When intermetallic ZnBi2 in P-3m1 is calculated with DFT-PBEsol, the unit cell volume (3 atoms) is 80.18 Å³.
We ran DFT (r2SCAN) on damiaoite (PtIn2) and found that its volume of the conventional unit cell (Z = 4) is 263.5 Å³.
We ran r²SCAN+rVV10 on MgCdGe2As4 in I-4 and found that its unit-cell volume is 394.4 Å³ and its number of atoms in the cell is 16.
We ran DFT-PBEsol on K2AuAs (potassium gold arsenide) in Cmcm and found that its unit-cell volume (16 atoms) is 459.8 Å³.
We ran r²SCAN+rVV10 on NaLiCd2Al2F12 in P312 and found that its cell volume is 212.6 Å³ and its number of atoms in the cell is 18.
When Sr3Ga2O6 in I4/mmm is calculated with DFT (r2SCAN), the unit cell volume is 299.2 Å³ and the number of formula units Z is 2.
When GaAl2 in P-3m1 is calculated with PET-MAD-S 1.6 (machine-learned potential), the volume of the conventional unit cell is 48.74 Å³ and the number of formula units Z is 1.
We ran MACE-MPA-0 (machine-learned potential) on SrCaGe4O10 in P1 and found that its volume of the unit cell is 195.1 Å³ and its number of formula units Z is 1.
When intermetallic Li2NiAl8 in P4/mmm is calculated with DFT (r2SCAN), the unit cell volume is 172.0 Å³ and the number of atoms in the cell is 11.
We ran WC on TaTi3C4 (tantalum titanium carbide) in Pm-3m and found that its unit cell volume is 81.94 Å³ and its number of formula units Z is 1.
When NbZrN2 (niobium zirconium nitride) in C2/m is calculated with DFT-PBEsol, the unit cell volume (24 atoms) is 266.7 Å³ and the volume per atom is 11.11 Å³.
When SiGe3S6Se2 in P1 is calculated with r²SCAN+D3(BJ), the volume of the unit cell is 317.1 Å³ and the number of atoms in the cell is 12.